Simulation summary

Rb2MgCl2Br2 (I4/mmm, No. 139) by optPBE-vdW => elastic stiffness c13 11.73 GPa, elastic stiffness c33 39.66 GPa, elastic stiffness c44 4.85 GPa, ν_VRH 0.309, aggregate compressional wave velocity VP 3.289 km s⁻¹, S-wave velocity of the polycrystalline material 1.729 km s⁻¹
cubic Y2O3, arsenic atom occupying an yttrium lattice site (As_Y), crystallographic site 8a located at 0, 0, 0 by r2SCAN with HSE06 band edges => (+2/0) thermodynamic transition level above the valence band edge 2.49 eV, (+2/0) thermodynamic transition level below the conduction band edge 3.17 eV, (0/-2) thermodynamic transition level above the valence band edge 4.38 eV, (0/-2) thermodynamic transition level below the conduction band edge 1.28 eV
NaPdPS4 (I4/mcm, No. 140) by r2SCAN + SOC (remark: The undoped crystal's own electrons and holes change the coefficient by 10 μV/K or more up to 10¹⁸ per cm³ at 900 K, and the second set's often at heavier doping and lower temperature too. Those values hang on the gap, and on giving electrons and holes the same relaxation time. r2SCAN usually makes a gap too narrow. HSE06 gives these bands a gap of 2.25 eV) => undoped a-axis Seebeck coefficient at 900 K -387 μV K⁻¹, intrinsic c-axis thermopower at 900 K -506 μV K⁻¹
WMo3Se2S6 (P-6m2, No. 187) by r2SCAN+rVV10 => avg. Bader vol. (W) 13.7 Å3, avg. Bader vol. (Mo) 12.5 Å3, avg. Bader vol. (Se) 22.7 Å3, avg. Bader vol. (S) 21.2 Å3
(Cl2)(AsF6) (C2/m, No. 12) by r2SCAN meta-GGA => band gap Eg neglecting spin-orbit coupling (r2SCAN) 0.60 eV
BaCuGa3 (Cmcm, No. 63) by r2SCAN meta-GGA => density of states at the Fermi level 0.38 per eV per atom
alpha-MnMoO4 (C2/m, No. 12) by r2SCAN+U => maximum atomic magnetic moment μ_max 4.16 μ_B, saturation magnetic polarisation Js 0.00 T, E(lowest non-FM order) − E(FM) -4 meV per magnetic atom
Ga3AlAs2Sb2 (P3m1, No. 156), -2% isotropic strain within the (11-20) plane by r2SCAN meta-GGA => strain energy per atom 8.590 meV/atom, average in-plane stress (tensile positive) -2.753 GPa